DFT results

[PET-OMat-S (machine-learned potential)] orthorhombic Nb6Mo2WPt3 (Immm, no. 71) (remark: doubtful: the cell and its end members may not have kept one structure): energy of mixing from Nb2MoPt and Nb2WPt in the Fm-3m structure = -0.856 meV/atom